Simulation summary

We ran DFT (PBE) on NbAl5 (P6322) and found that its volume of the unit cell is 196.6 Å³ and its number of formula units Z is 2. We ran r2SCAN meta-GGA on rocksalt CsF and found that its volume of the unit cell (8 atoms) is 217.5 Å³.